Simulation summary

According to DFT (r2SCAN), Bi2S6O21 (P-1) has a wavenumber of the most intense infrared band of 1260 cm^-1, an IR intensity of the most intense mode of 2431 km/mol, a total infrared absorption intensity of 23704 km/mol and a maximum polar-mode LO frequency ωLO of 1406 cm^-1.

According to r2SCAN+U and HSE06, Co3Fe4P6O24 (P-1) has a wavenumber of the most intense infrared band of 1155 cm^-1, an IR intensity of the most intense mode of 4188 km/mol, a total infrared absorption intensity of 34885 km/mol and a maximum polar-mode LO frequency ωLO of 1246 cm^-1.

According to DFT (r2SCAN), LiAlB14 (Imma) has a wavenumber of the most intense infrared band of 339 cm^-1, an IR intensity of the most intense mode of 856 km/mol, a total infrared absorption intensity of 4185 km/mol and a maximum polar-mode LO frequency ωLO of 1065 cm^-1.

At the DFT (r2SCAN) level, Tl3V5O14 (P31m) shows a wavenumber of the most intense infrared band of 649 cm^-1, an IR intensity of the most intense mode of 8881 km/mol, a total infrared absorption intensity of 32636 km/mol and a maximum polar-mode LO frequency ωLO of 1050 cm^-1.

According to r2SCAN+U and PBEsol+U, Ti5La4Si4O22 (C2/m) has a wavenumber of the most intense infrared band of 355 cm^-1, an IR intensity of the most intense mode of 5147 km/mol, a total infrared absorption intensity of 39481 km/mol and a maximum polar-mode LO frequency ωLO of 1181 cm^-1.

At the r2SCAN and HSE06 level, α-CuAgPO4 shows a wavenumber of the most intense infrared band of 1020 cm^-1, an IR intensity of the most intense mode of 698 km/mol, a total infrared absorption intensity of 4573 km/mol and a maximum polar-mode LO frequency ωLO of 1122 cm^-1.

At the DFT (r2SCAN) level, YTaP2O12S (Cc) shows a wavenumber of the most intense infrared band of 831 cm^-1, an IR intensity of the most intense mode of 2411 km/mol, a total infrared absorption intensity of 20008 km/mol and a maximum polar-mode LO frequency ωLO of 1335 cm^-1.

According to r2SCAN+rVV10 and r2SCAN, CdAg2SiSe4 (I-42m) has a wavenumber of the most intense infrared band of 381 cm^-1, an IR intensity of the most intense mode of 794 km/mol, a total infrared absorption intensity of 1602 km/mol and a maximum polar-mode LO frequency ωLO of 427 cm^-1.

At the DFT (r2SCAN) level, SnO (P212121) shows a wavenumber of the most intense infrared band of 438 cm^-1, an IR intensity of the most intense mode of 521 km/mol, a total infrared absorption intensity of 2015 km/mol and a maximum polar-mode LO frequency ωLO of 612 cm^-1.

According to r2SCAN+rVV10 and r2SCAN, SrSe2F10 (C2/c) has a wavenumber of the most intense infrared band of 332 cm^-1, an IR intensity of the most intense mode of 684 km/mol, a total infrared absorption intensity of 4193 km/mol and a maximum polar-mode LO frequency ωLO of 670 cm^-1.

At the r2SCAN+rVV10 and r2SCAN level, CuAsO4 (C2/m) shows a wavenumber of the most intense infrared band of 531 cm^-1, an IR intensity of the most intense mode of 1655 km/mol, a total infrared absorption intensity of 3923 km/mol and a maximum polar-mode LO frequency ωLO of 753 cm^-1.

At the r2SCAN+U and HSE06 level, MoCaO3 (P21/c) shows a wavenumber of the most intense infrared band of 543 cm^-1, an IR intensity of the most intense mode of 1157 km/mol, a total infrared absorption intensity of 6873 km/mol and a maximum polar-mode LO frequency ωLO of 717 cm^-1.

According to r2SCAN+U and HSE06, ZrFeSbO6 (P312) has a wavenumber of the most intense infrared band of 301 cm^-1, an IR intensity of the most intense mode of 2322 km/mol, a total infrared absorption intensity of 10512 km/mol and a maximum polar-mode LO frequency ωLO of 754 cm^-1.

At the DFT (r2SCAN) level, CaBi2TiO6 (R3) shows a wavenumber of the most intense infrared band of 501 cm^-1, an IR intensity of the most intense mode of 2302 km/mol, a total infrared absorption intensity of 12082 km/mol and a maximum polar-mode LO frequency ωLO of 679 cm^-1.

According to r2SCAN+U and HSE06, Ge2VO6 (C2/c) has a wavenumber of the most intense infrared band of 662 cm^-1, an IR intensity of the most intense mode of 1858 km/mol, a total infrared absorption intensity of 9211 km/mol and a maximum polar-mode LO frequency ωLO of 1002 cm^-1.

At the r2SCAN+U and HSE06 level, Rb7GdFe6O34P8 (P-1) shows a wavenumber of the most intense infrared band of 1033 cm^-1, an IR intensity of the most intense mode of 5630 km/mol, a total infrared absorption intensity of 43368 km/mol and a maximum polar-mode LO frequency ωLO of 1172 cm^-1.

According to r2SCAN+rVV10 and r2SCAN, AcBr3 (P63/m) has a wavenumber of the most intense infrared band of 110 cm^-1, an IR intensity of the most intense mode of 174 km/mol, a total infrared absorption intensity of 414 km/mol and a maximum polar-mode LO frequency ωLO of 164 cm^-1.

At the r2SCAN+rVV10 and r2SCAN level, C6H12Li2O12S2 (P-1) shows a wavenumber of the most intense infrared band of 3084 cm^-1, an IR intensity of the most intense mode of 5200 km/mol, a total infrared absorption intensity of 25064 km/mol and a maximum polar-mode LO frequency ωLO of 3703 cm^-1.

At the DFT (r2SCAN) level, BaBiO2I (Cmcm) shows a wavenumber of the most intense infrared band of 267 cm^-1, an IR intensity of the most intense mode of 1466 km/mol, a total infrared absorption intensity of 2952 km/mol and a maximum polar-mode LO frequency ωLO of 551 cm^-1.

At the r2SCAN+U and HSE06 level, VAlO3 (P-1) shows a wavenumber of the most intense infrared band of 504 cm^-1, an IR intensity of the most intense mode of 772 km/mol, a total infrared absorption intensity of 4942 km/mol and a maximum polar-mode LO frequency ωLO of 824 cm^-1.

At the DFT (r2SCAN) level, ZnH2S2O8 (P21/c) shows a wavenumber of the most intense infrared band of 3184 cm^-1, an IR intensity of the most intense mode of 3304 km/mol, a total infrared absorption intensity of 11251 km/mol and a maximum polar-mode LO frequency ωLO of 3272 cm^-1.

According to DFT (r2SCAN), NaAs (P212121) has a wavenumber of the most intense infrared band of 165 cm^-1, an IR intensity of the most intense mode of 55.9 km/mol, a total infrared absorption intensity of 237 km/mol and a maximum polar-mode LO frequency ωLO of 230 cm^-1.

At the DFT (r2SCAN) level, orthorhombic Zr3N4 shows a wavenumber of the most intense infrared band of 250 cm^-1, an IR intensity of the most intense mode of 4721 km/mol, a total infrared absorption intensity of 16967 km/mol and a maximum polar-mode LO frequency ωLO of 760 cm^-1.

At the DFT (r2SCAN) level, B-type Y2O3 shows a wavenumber of the most intense infrared band of 264 cm^-1, an IR intensity of the most intense mode of 831 km/mol, a total infrared absorption intensity of 4322 km/mol and a maximum polar-mode LO frequency ωLO of 644 cm^-1.

At the DFT (r2SCAN) level, CuLa3SiS7 (P63) shows a wavenumber of the most intense infrared band of 251 cm^-1, an IR intensity of the most intense mode of 1565 km/mol, a total infrared absorption intensity of 5461 km/mol and a maximum polar-mode LO frequency ωLO of 560 cm^-1.

According to r2SCAN and HSE06, CoSr2PN (P21/m) has a wavenumber of the most intense infrared band of 282 cm^-1, an IR intensity of the most intense mode of 1556 km/mol, a total infrared absorption intensity of 3748 km/mol and a maximum polar-mode LO frequency ωLO of 748 cm^-1.

According to r2SCAN+U and HSE06, WScBa2O6 (R-3m) has a wavenumber of the most intense infrared band of 235 cm^-1, an IR intensity of the most intense mode of 3366 km/mol, a total infrared absorption intensity of 13194 km/mol and a maximum polar-mode LO frequency ωLO of 666 cm^-1.

According to r2SCAN+U and HSE06, Mn2GeO4 (Pnma) has a wavenumber of the most intense infrared band of 681 cm^-1, an IR intensity of the most intense mode of 498 km/mol, a total infrared absorption intensity of 3872 km/mol and a maximum polar-mode LO frequency ωLO of 818 cm^-1.

At the DFT (r2SCAN) level, Ga5P3Te2S (Pmm2) shows a wavenumber of the most intense infrared band of 342 cm^-1, an IR intensity of the most intense mode of 734 km/mol, a total infrared absorption intensity of 3203 km/mol and a maximum polar-mode LO frequency ωLO of 392 cm^-1.

At the DFT (r2SCAN) level, RbErO2 (R-3m) shows a wavenumber of the most intense infrared band of 240 cm^-1, an IR intensity of the most intense mode of 1862 km/mol, a total infrared absorption intensity of 2473 km/mol and a maximum polar-mode LO frequency ωLO of 507 cm^-1.

According to r2SCAN+U and HSE06, Co2CuF9 (C2) has a wavenumber of the most intense infrared band of 553 cm^-1, an IR intensity of the most intense mode of 1673 km/mol, a total infrared absorption intensity of 6214 km/mol and a maximum polar-mode LO frequency ωLO of 706 cm^-1.

According to r2SCAN+rVV10 and r2SCAN, Zn2Ba2Sb2O (P63/mmc) has a wavenumber of the most intense infrared band of 459 cm^-1, an IR intensity of the most intense mode of 1463 km/mol, a total infrared absorption intensity of 3446 km/mol and a maximum polar-mode LO frequency ωLO of 517 cm^-1.